compound & symmetry & system & theory & work function [eV] & lab value \\
\hline
tetragonal Mg$_3$Pd$_4$Ga & I4/mmm, no. 139 & (114) surface, Mg$_3$Pd$_4$Ga termination above Mg$_3$Pd$_4$Ga & DFT-r2SCAN & 4.27 & - \\
rhombohedral Ti$_2$GeN & R-3m, no. 166 & (11-20) surface, 4.5 Å film & DFT (LDA) & 3.33 & - \\
tetragonal ZrSnTe & P4/nmm, no. 129 & (101) surface, Te termination above Sn & DFT-r2SCAN & 4.68 & - \\
CaMnFeP2 & I-4m2 & (001) surface, ending in half a plane of Ca over P & DFT-r2SCAN & 1.66 & - \\
orthorhombic Hf$_2$Zn$_3$ & Cmcm, no. 63 & (001) surface, 6.3 Å film & DFT-PBEsol & 4.39 & - \\
rhombohedral Au$_3$Sb$_2$ & R-3m, no. 166 & (11-20) surface, 4.0 Å film & vdW-DF3-opt1 & 4.81 & - \\
Sc6TeSe2 & P21/c & (10-2) surface & DFT-r2SCAN & 3.41 & - \\
WMoGe$_2$ & - & (11-20) surface slab, about 10 Å thick, with As for the outermost Ge & DFT-HSE06 & 4.39 & - \\
NaVS2 & R3m & (10-11) surface, ending in S over Na and V & DFT-r2SCAN & 4.29 & - \\
Li4Si2H & Cmmm & (001) surface, ending in Li3H over LiSi2 & DFT-r2SCAN & 3.27 & - \\
tetragonal Ba$_5$CaMg$_4$ & P4/mmm, no. 123 & (101) surface, 4.2 Å film & r2SCAN+SOC & 2.63 & - \\
tetragonal MgZrAl$_2$ & P4/mmm, no. 123 & (212) surface & DFT-r2SCAN & 3.93 & - \\
monoclinic Y$_2$Mn$_2$Si$_2$C & C2/m, no. 12 & (20-1) surface, Y termination above Mn & DFT-r2SCAN & 3.01 & - \\
rhombohedral SrCa$_2$Ag$_2$Al$_7$ & R-3m, no. 166 & (10-11) surface, Ag termination above 2 Al & DFT-r2SCAN & 4.28 & - \\
A15 wolfram & - & (211) surface & DFT-r2SCAN & 4.50 & W (Im-3m): work function = 4.5 eV ((211) face, photoelectric) \\
cubic LaMgZn$_2$ & Fm-3m, no. 225 & (111) surface, Zn termination above La & DFT-r2SCAN & 3.85 & - \\
kesterite-type copper magnesium tin selenide & - & (110) surface, Se termination above CuSn & DFT-r2SCAN & 5.18 & - \\
rhombohedral SrNiCuSi & R3m, no. 160 & (11-20) surface, 4.0 Å film & optPBE-vdW & 3.54 & - \\
orthorhombic ZrPd$_2$Cu & Pmmn, no. 59 & (001) surface & DFT-r2SCAN & 4.55 & - \\
tetragonal Ti$_3$S & P4/nmm, no. 129 & (001) surface & DFT-PBEsol & 4.25 & - \\
La3Ga5TaO14 & P321 & (10-10) surface, ending in O over GaO & DFT-r2SCAN & 3.29 & - \\
cubic Co$_3$SnB & Pm-3m, no. 221 & (110) surface, a half-occupied layer of Co termination above CoSnB & DFT-r2SCAN & 4.24 & - \\
AuBi2Sb & R-3m & (10-10) surface, 7.4 Å film & EV93 & 3.68 & - \\
monoclinic Pd$_2$Au$_4$In$_3$ & C2/c, no. 15 & (001) surface, 5.1 Å film & DFT-HSE06 & 4.53 & - \\
Hf4ZnInC2 & P-6m2 & (11-20) surface, 6.5 Å film & DFT-r2SCAN & 3.33 & - \\
monoclinic TiSTe & P2/m, no. 10 & two-dimensional crystal, 1 layer & rMS-RPBEl & 4.93 & - \\
hexagonal NbCrSi & P-62m, no. 189 & (10-11) surface & DFT-r2SCAN & 3.79 & - \\
monoclinic La$_5$Ag$_4$ & C2/m, no. 12 & (010) surface, 6.0 Å film & HSE03 & 3.03 & - \\
Ti2BC & Cmcm & (101) surface & DFT-r2SCAN & 4.18 & - \\
hexagonal Hf$_6$PtAl$_2$ & P-62m, no. 189 & (11-20) surface, Hf termination above 2 Hf & DFT-r2SCAN & 3.96 & - \\
tetragonal SnGe$_3$ & P-4m2, no. 115 & (100) surface, SnGe termination above 2 Ge & DFT-r2SCAN & 4.46 & - \\
hexagonal NdAuSb & P6$_3$/mmc, no. 194 & (10-10) surface, 0.5 Nd (out of 2 Nd) termination above Au (out of AuSb), Sb (out of AuSb), 1.5 Nd (out of 2 Nd) and AuSb & DFT-r2SCAN & 2.86 & - \\